Computed values

1. NiAuIn₄ (space group P4/mmm, #123): r2SCAN volume of the unit cell 128.8 Å³, number of formula units Z 1
2. TiWRu₆ (space group P4/mmm, #123): PET-OMAD-S (machine-learned potential) volume of the unit cell (Z = 1) 110.7 Å³
3. Ba₂ScNbO₆ (space group P4/mmm, #123): PBEsol volume of the unit cell 138.1 Å³, number of atoms in the cell 10, volume per atom 13.81 Å³
4. BiSb₃Te₆ (space group C2/c, #15): MACE-MPA-0 (machine-learned potential) volume of the unit cell 1318 Å³, number of atoms in the cell 40, volume per atom 32.95 Å³
5. Mn₃TaO₆ (space group P1, #1): r2SCAN+U volume of the unit cell 114.3 Å³, number of formula units Z 1
6. In2Te (space group R-3m): BLYP volume of the unit cell (hexagonal axes, 18 atoms) 751.7 Å³
7. NaH₂PO₄·H₂O (space group Pna2₁, #33): r2SCAN volume of the unit cell 434.7 Å³, number of atoms in the cell 44, volume per atom 9.880 Å³
8. PbSiCSn (space group Pmn2₁, #31): MACE-MPA-0 (machine-learned potential) volume of the unit cell 170.2 Å³, number of atoms in the cell 8, volume per atom 21.28 Å³
9. Co₂Ni₃Ag (space group P4/mmm, #123): EAM (force field) volume of the unit cell 73.47 Å³, number of atoms in the cell 6
10. CrBr2 (space group P42/mnm): r2SCAN volume of the unit cell (Z = 2) 170.0 Å³
11. In₃AlP₃Bi (space group Cm, #8): r2SCAN+D3(BJ) volume of the unit cell 424.7 Å³, number of formula units Z 2
12. CuPt-ordered InGaSb2 (space group R3m): PBE volume of the unit cell (hexagonal axes) 402.6 Å³, number of atoms in the cell 12, volume per atom 33.55 Å³